Task: estimate the r2SCAN+rVV10 with HSE06 band edges result for LaInO3(100) (orthorhombic perovskite structure) with a Cu(001) overlayer.
Answer: Schottky barrier Φn 1.41 eV

Task: estimate the r2SCAN+rVV10 with HSE06 band edges result for Fm-3m Au(111) on R-3c NdAlO3(0001), fit 4 (remark: this method failed a lab check: a barrier's change between two metals on one substrate; 4f levels left out).
Answer: Schottky barrier Φn 2.15 eV and Schottky barrier Φp 3.53 eV

Q: What does r2SCAN+rVV10 with HSE06 band edges give for Fm-3m ThN(100) on Pnma Sb2S3(100) (remark: this method failed a lab check: a barrier's change between two metals on one substrate)?
A: The Schottky barrier Φn is 0.37 eV and the Schottky barrier Φp is 1.41 eV.

Q: What does r2SCAN with HSE06 band edges give for Ta on a F-terminated diamond(001) substrate (remark: this method failed its lab check)?
A: The Schottky barrier Φn is 1.21 eV and the Schottky barrier Φp is 4.09 eV.